Computed values

KClF6 in R-3 | r2SCAN (remark: doubtful: two programs disagree under PBEsol) | minimum optical phonon frequency ω_min at the Γ point (imaginary modes negative): 65.50 1/cm
BaPdGa, (110) film, about 10 Å thick (on the ordered crystal's own axes), with Sr for the outermost Ba | HSE06 | WF: 2.49 eV